{"compound": "amorphous Si-B-Zr-O-N (cation ratio Si:B:Zr = 68:27:5, N/(N+O) = 0.59)", "method": "r²SCAN+rVV10", "remark": "a learned potential made the glass", "electronic dielectric constant": 3.42, "static dielectric constant": 7.02}
{"compound": "amorphous silicon yttrium boron oxide (Y/(Si+Y+B) = 0.18, B/(Si+Y+B) = 0.05)", "method": "r²SCAN+rVV10", "remark": "a learned potential made the glass", "electronic dielectric constant": 2.47, "static dielectric constant": 5.92}
{"compound": "amorphous SiZrAlOx (Si:Zr:Al = 67:18:15)", "method": "r²SCAN+rVV10", "remark": "a learned potential made the glass", "electronic dielectric constant": 2.52, "static dielectric constant": 5.99}
{"compound": "amorphous SiBOx (Si:B = 72:28)", "method": "r²SCAN+rVV10", "remark": "a learned potential made the glass; the cells have voids", "electronic dielectric constant": 2.13, "static dielectric constant": 3.65}